First-principles data

Compound; Symmetry; Method; Result
Eu2W3O12; C2/c; r2SCAN shifted to the HSE06 gap; "long-wavelength refractive index 1.98; clamped-ion dielectric permittivity ε(∞) 3.90; refractive index at a wavelength of 589 nm 2.03; optical anisotropy Δn in the long-wavelength limit 0.063; Δn at 589 nm 0.077; Abbe number 22"
CsGdSeS; P63mc; r2SCAN+rVV10 shifted to the HSE06 gap; "long-wavelength refractive index 2.26; clamped-ion dielectric permittivity ε(∞) 5.09; refractive index at a wavelength of 589 nm 2.39; optical anisotropy Δn in the long-wavelength limit 0.071; Δn at 589 nm 0.102; Abbe number 11"
monoclinic Sn₂SiSe₄; P2₁/m; r2SCAN+rVV10 shifted to the HSE06 gap; "long-wavelength refractive index 3.12; clamped-ion dielectric permittivity ε(∞) 9.75; refractive index at a wavelength of 589 nm 3.83; optical anisotropy Δn in the long-wavelength limit 0.166; Δn at 589 nm 0.595; direct absorption edge (α = 1 μm⁻¹) 1.98 eV"
Cs2LiBiCl6; Fm-3m; r2SCAN+rVV10 shifted to the HSE06 gap; "long-wavelength refractive index 1.87; clamped-ion dielectric permittivity ε(∞) 3.48; refractive index at a wavelength of 589 nm 1.91; Abbe number 25; direct absorption edge (α = 1 μm⁻¹) 4.92 eV; theoretical absorption threshold measured from the band-gap energy 0.39 eV"
monoclinic C₁₄H₁₀Cl₂Fe₂O₄Si; C2/c; r2SCAN+rVV10 shifted to the HSE06 gap; "long-wavelength refractive index 1.85; clamped-ion dielectric permittivity ε(∞) 3.43; refractive index at a wavelength of 589 nm 1.90; optical anisotropy Δn in the long-wavelength limit 0.125; Δn at 589 nm 0.141; Abbe number 23"
Cs2PbI3Cl; Immm; r2SCAN+rVV10 shifted to the HSE06 gap; "long-wavelength refractive index 1.99; clamped-ion dielectric permittivity ε(∞) 3.98; refractive index at a wavelength of 589 nm 2.15; optical anisotropy Δn in the long-wavelength limit 0.221; Δn at 589 nm 0.411; direct absorption edge (α = 1 μm⁻¹) 2.51 eV"
monoclinic Mn₂PdO₆; C2/m; r2SCAN+U+rVV10 shifted to the HSE06 gap; "long-wavelength refractive index 2.60; clamped-ion dielectric permittivity ε(∞) 6.78; refractive index at a wavelength of 589 nm 2.78; optical anisotropy Δn in the long-wavelength limit 0.599; Δn at 589 nm 0.693; Abbe number 12"
Sr2UNpO6; P21/c; r2SCAN+U shifted to the HSE06 gap; "long-wavelength refractive index 2.05; clamped-ion dielectric permittivity ε(∞) 4.19; refractive index at a wavelength of 589 nm 2.16; optical anisotropy Δn in the long-wavelength limit 0.024; Δn at 589 nm 0.027; direct absorption edge (α = 1 μm⁻¹) 2.42 eV"